{"compound": "CuInC2O6", "space_group": "R-3", "method": "MACE-MPA-0 (machine-learned potential)", "unit cell volume (hexagonal axes) [Å³]": 331.6, "number of formula units Z": 3}
{"compound": "potassium bismuth tungstate (KBiW2O8)", "space_group": "C2/c", "method": "r2SCAN", "unit cell volume [Å³]": 661.9, "number of atoms in the cell": 48}
{"compound": "Pd3GeP16F48", "space_group": "R3m", "method": "r2SCAN+rVV10", "unit cell volume (hexagonal axes) [Å³]": 6793, "number of formula units Z": 6}
{"compound": "Ti3RuCN3", "space_group": "Pmm2", "method": "r2SCAN", "unit cell volume (8 atoms) [Å³]": 78.08}
{"compound": "Zr4NbN5", "space_group": "R-3m", "method": "r2SCAN", "unit cell volume (hexagonal axes, 30 atoms) [Å³]": 353.2, "volume per atom [Å³]": 11.77}
{"compound": "La2PdCu", "space_group": "P4/mmm", "method": "r2SCAN", "unit cell volume [Å³]": 97.90, "number of atoms in the cell": 4, "volume per atom [Å³]": 24.48}
{"compound": "CrMn2AuN", "space_group": "P4/mmm", "method": "r2SCAN", "remark": "doubtful", "unit cell volume [Å³]": 65.43, "number of formula units Z": 1}
{"compound": "A15 Mo3Al", "space_group": "Pm-3n", "method": "LDA", "unit cell volume (8 atoms) [Å³]": 116.6}
{"compound": "MgPtCd4", "space_group": "F-43m", "method": "r2SCAN", "unit cell volume (24 atoms) [Å³]": 470.6, "volume per atom [Å³]": 19.61}
{"compound": "Cu3TaS3Te", "space_group": "R3m", "method": "HSE06", "unit cell volume (hexagonal axes, Z = 3) [Å³]": 550.6, "volume per atom [Å³]": 22.94}
{"compound": "C16H13N3S2", "space_group": "P2_1", "method": "r2SCAN+rVV10", "unit cell volume (Z = 2) [Å³]": 683.4}
{"compound": "PtCuGaAl", "space_group": "F-43m", "method": "r2SCAN", "unit cell volume (Z = 4) [Å³]": 221.5}
{"compound": "monoclinic lanthanum orthophosphate", "method": "r2SCAN+rVV10", "unit cell volume [Å³]": 304.8, "number of atoms in the cell": 24, "volume per atom [Å³]": 12.70}
{"compound": "PbTi2SnSe6", "space_group": "P4/mmm", "method": "PBE", "unit cell volume [Å³]": 250.3, "number of formula units Z": 1}
{"compound": "Sn2GeSiO8", "space_group": "C2", "method": "SevenNet-0 (machine-learned potential)", "unit cell volume [Å³]": 423.6, "number of formula units Z": 2, "volume per atom [Å³]": 17.65}
{"compound": "TiCu2Pt", "space_group": "P4mm", "method": "MACE-MPA-0 (machine-learned potential)", "unit cell volume (Z = 1) [Å³]": 56.57}
{"compound": "KOsO3", "space_group": "R-3", "method": "r2SCAN", "unit cell volume (hexagonal axes) [Å³]": 443.1, "number of formula units Z": 6}
{"compound": "PdFeOTe", "space_group": "P4/nmm", "method": "CHGNet 0.3.0 (machine-learned potential)", "remark": "doubtful: it relaxed to a cell whose proportions differ from the given one's by over 8%", "unit cell volume [Å³]": 144.6, "number of formula units Z": 2}
{"compound": "Ba2CaO3", "space_group": "C2/c", "method": "PET-OMAD-S+D3(BJ) (machine-learned potential)", "unit cell volume [Å³]": 917.9, "number of atoms in the cell": 48}
{"compound": "Zn2SSe", "space_group": "R3m", "method": "AM05", "unit cell volume (hexagonal axes, 12 atoms) [Å³]": 251.4}
{"compound": "tetragonal YOF", "space_group": "P4/nmm", "method": "r2SCAN", "unit cell volume (Z = 2) [Å³]": 80.10}
{"compound": "TaSi4C4Sn", "space_group": "P3m1", "method": "HSE06", "unit cell volume (Z = 1) [Å³]": 128.1, "volume per atom [Å³]": 12.81}
{"compound": "CoPt", "space_group": "P2/m", "method": "SevenNet-l3i5 (machine-learned potential)", "unit cell volume [Å³]": 81.28, "number of formula units Z": 3}
{"compound": "LaMnCoSi2", "space_group": "I-4m2", "method": "r2SCAN", "unit cell volume [Å³]": 172.2, "number of formula units Z": 2}
{"compound": "Au2Ga2C3", "space_group": "R3m", "method": "AM05", "unit cell volume (hexagonal axes, 21 atoms) [Å³]": 294.4}
{"compound": "Na3Mn4Ge4", "space_group": "I-43m", "method": "PBE", "unit cell volume [Å³]": 434.9, "number of formula units Z": 2}
{"compound": "Al2SbAs", "space_group": "P-4m2", "method": "r2SCAN", "unit cell volume [Å³]": 104.3, "number of atoms in the cell": 4, "volume per atom [Å³]": 26.08}
{"compound": "manganese disilicide (MnSi2)", "space_group": "P6_422", "method": "SevenNet-0 (machine-learned potential)", "unit cell volume (9 atoms) [Å³]": 104.1, "volume per atom [Å³]": 11.57}
{"compound": "HfNbC2", "space_group": "P4/mmm", "method": "PBEsol", "unit cell volume [Å³]": 46.22, "number of formula units Z": 1, "volume per atom [Å³]": 11.56}
{"compound": "MnP-type zirconium monotelluride", "method": "optB88-vdW", "unit cell volume [Å³]": 202.6, "number of atoms in the cell": 8, "volume per atom [Å³]": 25.33}
{"compound": "Sc3CoZn2", "space_group": "P4/mmm", "method": "vdW-DF-cx", "unit cell volume [Å³]": 101.3, "number of atoms in the cell": 6, "volume per atom [Å³]": 16.89}
{"compound": "TaTi2Ru3", "space_group": "P4/mmm", "method": "PBEsol", "unit cell volume (6 atoms) [Å³]": 87.39, "volume per atom [Å³]": 14.56}